- La<sub>2</sub>NiBi<sub>4</sub> [P-4m2]: r2SCAN+rVV10 volume per atom 29 Å³ per atom